| Compound | Space group | Functional | Remark | Result |
|---|---|---|---|---|
| Co3NbV2 | P4/mmm, no. 123 | r2SCAN | doubtful: it relaxed to a cell whose proportions differ from the given one's by over 8% | cell volume V (Z = 1) 77.42 Å³ |
| NiPd3Ge2Si2 | Pm, no. 6 | PBEsol | - | conventional cell volume (8 atoms) 116.4 Å³ |
| InCu2F6 | P-1, no. 2 | r2SCAN+U | - | volume of the unit cell 232.4 Å³; number of formula units Z 2 |
| GaIn2AlP4 | Pm, no. 6 | SCAN | - | volume of the conventional unit cell (8 atoms) 181.9 Å³ |
| SnZrCa2O6 | P4/mmm, no. 123 | rigid-ion Morse (force field) | - | unit cell volume (Z = 1) 135.0 Å³ |
| Co2MgO3 | Immm, no. 71 | PET-OMat-S (machine-learned potential) | not the ground state | volume of the conventional unit cell (Z = 2) 117.4 Å³ |
| HgKCl3 | Pnma, no. 62 | r2SCAN+rVV10 | - | unit cell volume (20 atoms) 520.0 Å³ |
| Rh3Hf5 | P4/mmm, no. 123 | r2SCAN | - | conventional cell volume 146.3 Å³; number of formula units Z 1 |
| Tm3Co2Al6 | Pmmn | PBE | - | unit cell volume 398.2 Å³; number of atoms in the cell 22 |
| AlIrS | Pmn21, no. 31 | r2SCAN | - | cell volume V (6 atoms) 97.71 Å³; volume per atom 16.29 Å³ |
| In3GaP4 | I-42m | PBEsol | - | conventional cell volume 309.2 Å³; number of formula units Z 2 |
| MgTl2Cl4 | I4/mmm, no. 139 | r2SCAN | - | volume of the unit cell (Z = 2) 390.5 Å³; volume per atom 27.89 Å³ |
| CuNiRh4 | P3m1, no. 156 | PBEsol | - | volume of the unit cell (Z = 1) 77.15 Å³ |
| Mo2Nb2SSe7 | P3m1, no. 156 | GFN1-xTB (tight binding) | - | cell volume 221.2 Å³; number of formula units Z 1 |
| Ca5N3 | C2/c, no. 15 | r2SCAN+rVV10 | - | volume of the unit cell (Z = 4) 625.0 Å³; volume per atom 19.53 Å³ |
| Mg2CaSb2 | P-3m1, no. 164 | PBEsol | - | unit cell volume 139.3 Å³; number of formula units Z 1 |